Computed values

CuInGa$_5$ [No. 123] by DFT-r2SCAN -> lightness (L*) 95, CIE a* -1, colour coordinate b* 0.00, CIELAB chroma C* 1
La$_2$Rh$_6$Sb [No. 12] by DFT-r2SCAN -> spectral extent of optical hyperbolicity 0.00 eV, average imaginary part of the interband relative permittivity (800–2500 nm) 50